Crystal	Space group	System	Theory	Remark	Result
intermetallic Mn3Pd5	Cmmm	(221) surface	r2SCAN	-	specific surface energy 1.56 J/m^2
ReMoVSe5Te	Cm	shear strain of +5.4% between the [010] and [100] directions	r2SCAN+D3(BJ)	-	strain energy 5.314 meV per atom; shear stress 1.485 GPa
CaAgTeI	R-3m	-	r2SCAN+D3(BJ)	-	direction-averaged hole mass mh (harmonic mean) 0.561 m₀
Cd3Zn2TeSe4	Imm2	-	r2SCAN+rVV10 and r2SCAN	-	Fröhlich coupling constant α for electrons 0.348; e⁻ polaron binding energy 9.0 meV; electron polaron effective mass 0.11 m₀; Fröhlich electron-phonon coupling parameter for holes 1.01; h⁺ polaron binding energy 26 meV; polaron mass for holes 0.73 m₀
barium calcium telluride BaCaTe4	P4/nbm	-	HSE06 with spin–orbit coupling	-	S (undoped, 600 K) 34 μV/K; S (undoped, 900 K) 10 μV/K
InS(100) covered by ScSi(010)	-	-	r2SCAN+rVV10 with HSE06 band edges	this method failed a lab check: a barrier's change between two metals on one substrate	n-SBH 0.64 eV; p-SBH 1.25 eV
Co3Ge	Cmcm	-	r2SCAN	-	volume 11.3 A^3/atom
Fr2PdPo2	Immm	-	HSE06	-	calculated minimum direct band gap 1.53 eV; calculated band-gap energy (incl. SOC) 0.22 eV; calculated spin-orbit-corrected direct band-gap energy 0.88 eV
EuAg2SiSe4	I222	-	HSE06	-	calculated minimum direct band gap 0.87 eV
Cs2CuICl6	I4/mmm	-	r2SCAN+rVV10	-	in-plane (ab) electron effective mass 0.15 m₀
Cd3Te2S	P3m1	-	r2SCAN	-	crystallographic density Dx 5.44 g cm⁻³; energy relative to the most stable decomposition products 46 meV per atom; cohesive energy of the solid 2.39 eV/atom
intermetallic Hf2FeRu	P4/mmm	-	r2SCAN	-	elastic tensor component C11 363 GPa; elastic tensor component C12 93.3 GPa; elastic tensor component C13 91.0 GPa; elastic tensor component C33 366 GPa; elastic tensor component C44 75.0 GPa; elastic tensor component C66 81.3 GPa
intermetallic SrAu4In	F-43m	-	r2SCAN	-	G 14.7 GPa; elastic modulus (E) 41.7 GPa; Poisson's ratio 0.42; crystallographic density Dx 12.9 g cm⁻³; bulk modulus 89.6 GPa; elastic anisotropy (universal index) 0.58
Sr2CdNBi	P4/mmm	-	r2SCAN	-	calculated VBM–CBM gap 0.00 eV
manganese iron silicide Mn2FeSi	I4/mmm	-	r2SCAN	-	electric field gradient (EFG) Vzz at iron nuclei 1.57 ×10²¹ V/m²; asymmetry parameter of the electric field gradient at Fe 0.00; electric field gradient (EFG) Vzz at silicon nuclei 0.69 ×10²¹ V/m²; asymmetry parameter of the electric field gradient at Si 0.00
Cd2PCl2	P2_1/c	-	r2SCAN	-	distance to the convex hull 12 meV per atom; cohesive energy of the solid 2.53 eV/atom; crystallographic density Dx 4.46 g cm⁻³
radium telluride RaTe2	I4/mcm	-	r2SCAN+rVV10	-	electron effective mass for density of states calculations 1.5 m₀; effective density of states for electrons at room temperature 4.5e+19 per cm³; energy difference between the first and second conduction bands 0.61 eV; hole mass 0.48 m₀; m*_DOS,h 0.64 m₀; valence-band effective DOS at room temperature 1.3e+19 per cm³
francium thallium chloride FrTl4Cl5	Immm	-	r2SCAN+rVV10	-	Tl 6s orbital occupancy per atom 1.9; Tl 6s-band center vs. VBM (occupied states) -3.48 eV; Tl 6p orbital occupancy per atom 0.7; Cl 3p orbital occupancy per atom 5.5; Cl 3p-band center vs. VBM (occupied states) -1.92 eV
C12H12S4	P2_1/c	under an applied pressure of 1 GPa	HSE06+D3(BJ)	-	calculated direct band gap 2.275 eV; direction-averaged hole mass mh (harmonic mean) 0.774 m₀
cesium manganese chromium fluoride Cs2Mn3CrF12	R-3m	-	r2SCAN+U	-	calculated energy gap Eg in the insulating spin channel 7.39 eV
GdAg2CrO4	P-3m1	-	r2SCAN+U	-	in-plane (ab) electron effective mass 0.85 m₀; c-axis electron effective mass 1.9 m₀
Sr2Cr3O8	P-1	-	r2SCAN+U	-	Pugh's ratio B/G 2.68; longitudinal sound velocity 6.49 km s⁻¹; vt 3.24 km s⁻¹; average sound speed v_avg 3.63 km s⁻¹; θD 464 K; minimum lattice thermal conductivity 1.3 W/m·K
cadmium zinc sulfide CdZnS2	I-42d	at the lattice parameters of MgZnS2	mBEEF	-	calculated direct band gap 2.456 eV
CoRh2Zn	P4/mmm	-	r2SCAN	-	Co 3d PDOS at EF (states/eV/Co atom) 0.81; Rh 4d PDOS at EF (states/eV/Rh atom) 0.70; Zn 3d PDOS at EF (states/eV/Zn atom) 0.016
SiTe	R3m	-	HSE06+D3	-	volume 23.0 A^3/atom
Rb2LiVO4	Cmc21	at 300 K	r2SCAN	-	50% quantile of the κL-weighted phonon frequency distribution for a 100 nm grain size 46 cm-1
vanadium cobalt nickel silicide V3CoNi2Si3	Pnma	(010) surface	r2SCAN	-	WF 4.62 eV
FrKLuAgCl6	F-43m	-	TM	-	optical absorption threshold at 10 per micron 4.591 eV; reflectance R at λ = 589 nm 9.577 %; index of refraction n for 589 nm light 1.896; optical constant k at λ = 589 nm 0.000; index of refraction n for 193 nm light 2.222; optical constant k at λ = 193 nm 1.161
silver copper indium telluride AgCu3In4Te8	P1	n-type carriers	HSE06 with spin–orbit coupling	-	S (600 K, doping 1e+18 cm⁻³) -272 μV/K; S (600 K, doping 1e+19 cm⁻³) -118 μV/K; S (600 K, doping 1e+20 cm⁻³) -90 μV/K
BaBiBS4	C2/m	-	PBEsol	-	direction-averaged hole mass mh (harmonic mean) 0.681 m₀
barium aluminum arsenide Ba3Al3As5	R-3c	magnesium substitutional on aluminum, 18e (0.27, 0, 0.25), under optimal growth conditions for forming this defect	r2SCAN+rVV10 with HSE06 band edges	-	E_f(q = +1, EF = E_VBM) 0.84 eV; E_f(q = 0, EF = E_VBM) 0.79 eV; E_f(q = -1, EF = E_VBM) 0.92 eV
barium calcium hafnium oxide BaCaHf2O6	Pmm2	-	r2SCAN	-	crystallographic density Dx 7.450 g cm⁻³; nearest-neighbor distance averaged over all atoms 2.166 angstrom; lattice parameter a 4.117 angstrom; b-axis lattice constant 8.217 angstrom; unit-cell parameter c 4.153 angstrom; mean distance between the calcium site and the 4 closest atoms 2.476 angstrom